{"formula": "Ni3S2Se2V", "sg": "No. 35", "xc": "DFT-r2SCAN", "unit-cell volume (16 atoms) [Å³]": 303.7}
{"formula": "Bi2Br2O4Pb", "sg": "No. 139", "xc": "r2SCAN+rVV10", "cell volume V [Å³]": 326.2, "number of formula units Z": 2, "volume per atom [Å³]": 18.12}
{"formula": "La-Zr compound LaZr3", "sg": "No. 123", "xc": "DFT-r2SCAN", "volume of the conventional unit cell [Å³]": 104.7, "number of formula units Z": 1}
{"formula": "chalcopyrite silver indium sulfide", "xc": "DFT-r2SCAN", "unit-cell volume (Z = 4) [Å³]": 393.4}
{"formula": "barium magnesium fluoride (Ba2MgF6)", "sg": "No. 164", "xc": "DFT-r2SCAN", "volume of the unit cell (9 atoms) [Å³]": 128.4}
{"formula": "Li3H3N2", "sg": "Pm", "xc": "PET-OMat-S (machine-learned potential)", "unit cell volume [Å³]": 66.22, "number of formula units Z": 1, "volume per atom [Å³]": 8.277}
{"formula": "L11 silver antimony telluride", "xc": "r2SCAN+rVV10", "unit-cell volume (hexagonal axes, Z = 3) [Å³]": 333.6, "volume per atom [Å³]": 27.80}
{"formula": "hafnium vanadium tungsten oxide (HfV2WO10)", "sg": "No. 75", "xc": "DFT-PBEsol", "unit cell volume [Å³]": 187.7, "number of atoms in the cell": 14, "volume per atom [Å³]": 13.41}
{"formula": "potassium cobalt nickel oxide (K3CoNiO4)", "sg": "No. 63", "xc": "PBE+U", "unit cell volume (36 atoms) [Å³]": 603.4, "volume per atom [Å³]": 16.76}
{"formula": "Pd-Cu-In compound PdCu2In2", "sg": "No. 166", "xc": "PET-OMat-S (machine-learned potential)", "unit cell volume (hexagonal axes) [Å³]": 250.3, "number of atoms in the cell": 15}
{"formula": "sodium copper silver hydride (Na2CuAgH4)", "sg": "No. 31", "xc": "HSE06+D3", "volume of the conventional unit cell [Å³]": 180.5, "number of formula units Z": 2, "volume per atom [Å³]": 11.28}
{"formula": "InV3O9", "sg": "C2/c", "xc": "DFT-r2SCAN", "cell volume V [Å³]": 870.0, "number of atoms in the cell": 52}
{"formula": "AlGaSeTe2", "sg": "No. 9", "xc": "DFT-HSE06", "conventional cell volume (20 atoms) [Å³]": 595.6}
{"formula": "Cu2NiO2", "sg": "R-3m", "xc": "DFT-PBEsol", "volume of the unit cell (hexagonal axes) [Å³]": 143.5, "number of atoms in the cell": 15, "volume per atom [Å³]": 9.564}
{"formula": "zinc iridium fluoride (ZnIrF6)", "sg": "No. 163", "xc": "HISS", "volume of the unit cell [Å³]": 203.6, "number of formula units Z": 2}
{"formula": "GeS", "sg": "Imma", "xc": "r2SCAN+D3(BJ)", "conventional cell volume [Å³]": 207.6, "number of atoms in the cell": 8}
{"formula": "C10H6N4O4", "sg": "No. 69", "xc": "HSE06+D3(BJ)", "unit cell volume (Z = 4) [Å³]": 932.1}
{"formula": "Ca2Bi10O17", "sg": "P1", "xc": "r2SCAN+rVV10", "unit-cell volume (Z = 1) [Å³]": 483.7, "volume per atom [Å³]": 16.68}
{"formula": "STe4Zn5", "sg": "No. 160", "xc": "Stillinger-Weber (force field)", "unit-cell volume (hexagonal axes) [Å³]": 795.9, "number of formula units Z": 3}
{"formula": "gallium monoxide", "sg": "No. 194", "xc": "r2SCAN+rVV10", "unit cell volume (Z = 4) [Å³]": 105.4}
{"formula": "AtK2LaO6", "sg": "No. 225", "xc": "PET-MAD-S 1.6 (machine-learned potential)", "unit cell volume (Z = 4) [Å³]": 659.0, "volume per atom [Å³]": 16.48}
{"formula": "Mg2PtAuGa", "sg": "C2/c", "xc": "PET-OMat-S (machine-learned potential)", "unit cell volume [Å³]": 371.9, "number of formula units Z": 4}
{"formula": "Gd2S3-type scandium oxide", "sg": "No. 62", "xc": "AM05", "conventional cell volume (Z = 4) [Å³]": 204.4}
{"formula": "gadolinium iron silicide (GdFeSi)", "sg": "No. 129", "xc": "DFT-r2SCAN", "conventional cell volume (6 atoms) [Å³]": 110.7}
{"formula": "CaCd2Sb2", "sg": "P-3m1", "xc": "MACE-MPA-0 (machine-learned potential)", "unit cell volume [Å³]": 148.4, "number of formula units Z": 1}
{"formula": "YZr", "sg": "Pbcm", "xc": "DFT-r2SCAN", "volume of the conventional unit cell (8 atoms) [Å³]": 227.8, "volume per atom [Å³]": 28.47}
{"formula": "Li-Pt-Ga compound Li2PtGa", "sg": "No. 216", "xc": "DFT-PBEsol", "unit-cell volume (16 atoms) [Å³]": 217.4}
{"formula": "thorium zirconium oxide (Th2ZrO6)", "sg": "No. 164", "xc": "MACE-MPA-0 (machine-learned potential)", "unit cell volume [Å³]": 123.1, "number of formula units Z": 1, "volume per atom [Å³]": 13.68}
{"formula": "bismuth indium selenide (BiInSe2)", "sg": "No. 166", "xc": "DFT-r2SCAN", "volume of the unit cell (hexagonal axes) [Å³]": 344.9, "number of atoms in the cell": 12}
{"formula": "C15 LaPt2", "xc": "DFT-r2SCAN", "unit cell volume (Z = 8) [Å³]": 481.2}
{"formula": "LaCuTe2", "sg": "P21/c", "xc": "r2SCAN+rVV10", "cell volume [Å³]": 443.8, "number of atoms in the cell": 16}
{"formula": "Nb-Co-Ru compound Nb2Co3Ru", "sg": "No. 166", "xc": "DFT-PBEsol", "cell volume V (hexagonal axes) [Å³]": 233.0, "number of atoms in the cell": 18}